Formula & Space group & experimental value & Theory & Result \\
\hline
Cs$_{2}$Cr$_{2}$O$_{7}$ & C2/c & refractive index = 1.95 (at 589 nm, monoclinic crystal) & r²SCAN shifted to the HSE06 gap & refractive index at long wavelengths 1.85; electronic permittivity 3.44; refractive index at 589 nm 1.91; birefringence at long wavelengths 0.077; birefringence at 589 nm 0.086; Abbe number 20 \\
BaAu$_{2}$Br$_{8}$ & I422 & - & r²SCAN+rVV10 shifted to the HSE06 gap & refractive index at long wavelengths 2.25; electronic permittivity 5.07; refractive index at 589 nm 2.79; birefringence at long wavelengths 0.279; birefringence at 589 nm 0.693; onset of direct absorption at 1 per μm 1.96 eV \\
Na$_{2}$AgUS$_{4}$ & P2/m & - & r²SCAN shifted to the HSE06 gap & refractive index at long wavelengths 2.58; electronic permittivity 6.64; refractive index at 589 nm 3.06; birefringence at long wavelengths 0.535; birefringence at 589 nm 0.994; onset of direct absorption at 1 per μm 1.28 eV \\
Pr$_{2}$GeI$_{2}$ & P$\bar{3}$m1 & - & r²SCAN+rVV10 shifted to the HSE06 gap & refractive index at long wavelengths 3.68; electronic permittivity 13.6; refractive index at 589 nm 2.09; birefringence at long wavelengths 1.135; birefringence at 589 nm 1.251; onset of direct absorption at 1 per μm 0.68 eV \\
Na$_{6}$SnCl$_{8}$ & Fm$\bar{3}$m & - & r²SCAN+rVV10 shifted to the HSE06 gap & refractive index at long wavelengths 1.74; electronic permittivity 3.03; refractive index at 589 nm 1.78; Abbe number 24; onset of direct absorption at 1 per μm 4.49 eV; theoretical onset above band gap 0.16 eV \\
ordered Ba$_{0.5}$Sr$_{0.5}$V$_{2}$N$_{4}$ & P$\bar{3}$1m & - & r²SCAN shifted to the HSE06 gap & refractive index at long wavelengths 2.84; electronic permittivity 8.07; refractive index at 589 nm 3.28; birefringence at long wavelengths 0.029; birefringence at 589 nm 0.019; onset of direct absorption at 1 per μm 2.37 eV \\
Na3Np3ZrS8 & R-3m & - & r²SCAN shifted to the HSE06 gap & refractive index at long wavelengths 2.64; electronic permittivity 6.98; refractive index at 589 nm 2.76; birefringence at long wavelengths 0.650; birefringence at 589 nm 0.688; onset of direct absorption at 1 per μm 1.29 eV \\
Bi2GaAlO6 & P21/c & - & r²SCAN shifted to the HSE06 gap & refractive index at long wavelengths 2.40; electronic permittivity 5.77; refractive index at 589 nm 2.50; birefringence at long wavelengths 0.035; birefringence at 589 nm 0.040; Abbe number 20 \\
Ba$_{5}$Mo$_{2}$O$_{10}$ & Cc & - & r²SCAN+U shifted to the HSE06 gap & refractive index at long wavelengths 2.15; electronic permittivity 4.63; refractive index at 589 nm 2.22; birefringence at long wavelengths 0.031; birefringence at 589 nm 0.143; onset of direct absorption at 1 per μm 1.94 eV \\
CsMnPuI$_{6}$ & P312 & - & r²SCAN+U+rVV10 shifted to the HSE06 gap & refractive index at long wavelengths 1.82; electronic permittivity 3.32; refractive index at 589 nm 1.87; birefringence at long wavelengths 0.036; birefringence at 589 nm 0.044; Abbe number 26 \\
KV$_{2}$SbO$_{8}$ & C2/m & - & r²SCAN shifted to the HSE06 gap & refractive index at long wavelengths 1.84; electronic permittivity 3.40; refractive index at 589 nm 1.89; birefringence at long wavelengths 0.113; birefringence at 589 nm 0.119; Abbe number 27 \\
MgZn$_{2}$S$_{3}$ & Cmc2$_{1}$ & - & r²SCAN shifted to the HSE06 gap & refractive index at long wavelengths 2.17; electronic permittivity 4.71; refractive index at 589 nm 2.24; birefringence at long wavelengths 0.016; birefringence at 589 nm 0.019; Abbe number 22 \\
KUBr6 & Cc & - & r²SCAN+rVV10 shifted to the HSE06 gap & refractive index at long wavelengths 1.86; electronic permittivity 3.47; refractive index at 589 nm 1.94; birefringence at long wavelengths 0.019; birefringence at 589 nm 0.023; Abbe number 14 \\
CsCl-type TlCl & - & refractive index = 2.25 (at 600 nm), electronic permittivity = 5.1 (square of refractive index) & r²SCAN shifted to the HSE06 gap+SOC & refractive index at long wavelengths 2.33; electronic permittivity 5.41; refractive index at 589 nm 2.48; onset of direct absorption at 1 per μm 2.55 eV; theoretical onset above band gap 0.44 eV; onset of direct absorption at 10 per μm 3.80 eV \\
K$_{3}$Ti$_{8}$O$_{17}$ & Cm & - & r²SCAN+U shifted to the HSE06 gap & refractive index at long wavelengths 2.18; electronic permittivity 4.77; refractive index at 589 nm 1.92; birefringence at long wavelengths 0.220; birefringence at 589 nm 0.843; onset of direct absorption at 1 per μm 1.53 eV \\
Rb2PbMnCl6 & Fm-3m & - & r²SCAN+U+rVV10 shifted to the HSE06 gap & refractive index at long wavelengths 1.82; electronic permittivity 3.30; refractive index at 589 nm 1.86; Abbe number 23; onset of direct absorption at 1 per μm 4.28 eV; theoretical onset above band gap 0.27 eV \\